Calculated properties

* stannite-type Cu2HgSnSe4, ruthenium substitutional on copper, site fraction 1/8: GGA-PBEsol substitution energy 1.9 eV
* ordered Cd0.8Hg0.2O [C2/m], chlorine substitutional on oxygen (next to 6 Cd), site fraction 1/15: r2SCAN+D3(BJ)-ATM substitution energy 1.1 eV
* In5Al2As7 [I-4m2], mercury substitutional on indium (site 1 of 3), site fraction 1/10: r²SCAN substitution energy 1.5 eV
* wurtzite GaAs, bismuth substitutional on arsenic, site fraction 1/24: GGA-PBEsol substitution energy 1.1 eV
* In2SbSe [P4/mmm], tin substitutional on indium (next to 2 Sb and 4 Se), site fraction 1/16: PET-MAD-S 1.6 (machine-learned potential) substitution energy 0.3 eV
* RuAl2 [I4/mmm], cadmium substitutional on aluminum, site fraction 1/32: PET-MAD-S 1.6 (machine-learned potential) substitution energy 1.7 eV
* Zr4CN3 [P-1], phosphorus substitutional on carbon, site fraction 1/4: PET-OMAD-S (machine-learned potential) substitution energy 1.1 eV
* AgCuHgSnS4 [I-4], indium substitutional on tin, site fraction 1/4: GGA-PBEsol substitution energy -0.1 eV
* TiTa5Al2C4 [P-3m1], vanadium substitutional on tantalum (site 2 of 3), site fraction 1/20: GGA-PBEsol substitution energy 0.3 eV
* LaB2C [R-3m], scandium substitutional on lanthanum (3-fold site), site fraction 1/6: r2SCAN+D3(BJ)-ATM+SOC (remark: doubtful: it includes the strain energy of another functional's geometry) substitution energy 0.2 eV
* Mg2ScZn [P4mm], Cd substituting for Zn, 1 in 8: BEEF-vdW substitution energy 0.3 eV
* PbSnRu2O6 [R3], vanadium substitutional on ruthenium (site 1 of 2), site fraction 1/6: r2SCAN+rVV10 substitution energy -4.6 eV